First-principles data

At the PBEsol level, RhCuAs in F-43m, #216 shows a lowest optical phonon at the zone centre (negative if imaginary) of 162.4 cm⁻¹. At the PBEsol level, InBiO4 in P2/c, #13 (+1.5% biaxial strain in the (001) plane) shows a lowest optical phonon at the zone centre (negative if imaginary) of 99.39 cm⁻¹. According to PET-OMAD-S (machine-learned potential), Ti6Al3CN2 in C2/m, #12 has a lowest optical phonon at the zone centre (negative if imaginary) of 173.1 cm⁻¹. According to PBEsol+D3, α-mercury(II) sulfide (+0.8% biaxial strain in the (11-20) plane) has a lowest optical phonon at the zone centre (negative if imaginary) of 42.79 cm⁻¹. According to PBEsol, BaMgAu2In2 in P-3m1, #164 has a lowest optical phonon at the zone centre (negative if imaginary) of 42.49 cm⁻¹. According to LDA, AgAsCO in P2_1/m, #11 has a lowest optical phonon at the zone centre (negative if imaginary) of -25.60 cm⁻¹. According to HSE06, RbF2 in I4/mmm (on the lattice of CsF2) has a lowest optical phonon at the zone centre (negative if imaginary) of 49.12 cm⁻¹. At the PET-MAD-S 1.6 (machine-learned potential) level, AlGa3P2As2 in P3m1, #156 (at 4 GPa) shows a lowest optical phonon at the zone centre (negative if imaginary) of 56.46 cm⁻¹. According to r²SCAN, CuAgHgSiSeTe3 in P1, #1 has a lowest optical phonon at the zone centre (negative if imaginary) of 23.13 cm⁻¹. At the MACE-MPA-0 (machine-learned potential) level, Ir2Ni2GeSi in P4mm, #99 shows a lowest optical phonon at the zone centre (negative if imaginary) of 73.51 cm⁻¹. According to SevenNet-l3i5 (machine-learned potential), Co2Ni4In2BC in I4/mmm (on the lattice of Ir2Ni4In2BC) has a lowest optical phonon at the zone centre (negative if imaginary) of -88.88 cm⁻¹. According to HSE06, Pd3Rh in Pm-3m, #221 has a lowest optical phonon at the zone centre (negative if imaginary) of 160.2 cm⁻¹. At the PET-OMat-S (machine-learned potential) level, K2AuH5 in I4mm shows a lowest optical phonon at the zone centre (negative if imaginary) of 77.26 cm⁻¹. According to PBEsol, Hf2CdC in R-3m, #166 has a lowest optical phonon at the zone centre (negative if imaginary) of 76.74 cm⁻¹. At the PET-OMat-S (machine-learned potential) level, YAgGe2S4 in P2/m, #10 shows a lowest optical phonon at the zone centre (negative if imaginary) of -57.34 cm⁻¹. According to HSE06, ordered Cd0.25Zn0.75O in R3m, #160 (-0.8% biaxial strain in the (11-20) plane) has a lowest optical phonon at the zone centre (negative if imaginary) of 45.42 cm⁻¹. At the PET-MAD-S 1.6 (machine-learned potential) level, TiPtAl in P6_3/mmc, #194 (+1.2% uniaxial strain along [11-20]) shows a lowest optical phonon at the zone centre (negative if imaginary) of 77.95 cm⁻¹. At the PET-MAD-S 1.6 (machine-learned potential) level, Rb2NaInI4 in P2/m, #10 shows a lowest optical phonon at the zone centre (negative if imaginary) of 25.93 cm⁻¹. At the r2SCAN+D3(BJ) level, GaAl3PAs3 in Cm, #8 (-1.5% biaxial strain in the (010) plane) shows a lowest optical phonon at the zone centre (negative if imaginary) of 71.88 cm⁻¹, a mean electronic relative permittivity of 8.512 and a long-wavelength refractive index (mean over directions) of 2.917. According to PBEsol, MgScCu2 in P6_3/mmc, #194 has a lowest optical phonon at the zone centre (negative if imaginary) of 99.08 cm⁻¹, a resistivity from phonons at 300 K (in the basal plane) of 22.34 μΩ cm, a resistivity from phonons at 300 K (along c) of 16.14 μΩ cm, an electron-phonon coupling constant λ of 0.358 and an electrons' mean free path at 300 K of 6.000 nm. At the MACE-MPA-0 (machine-learned potential) level, ordered AlP0.5Sb0.5 in R3m, #160 (+0.75% uniaxial strain along [0001]) shows a lowest optical phonon at the zone centre (negative if imaginary) of 48.40 cm⁻¹. At the r²SCAN level, Sr2YAlAg2Se6 in Cm shows a lowest optical phonon at the zone centre (negative if imaginary) of 20.17 cm⁻¹. According to HSE06, Ga2GeSe in I-42d, #122 (at 2 GPa) has a lowest optical phonon at the zone centre (negative if imaginary) of 66.88 cm⁻¹. At the PET-OMAD-S+D3(BJ) (machine-learned potential) level, Zn5Se4Te in I-4m2 (+2% biaxial strain in the (100) plane) shows a lowest optical phonon at the zone centre (negative if imaginary) of 44.61 cm⁻¹.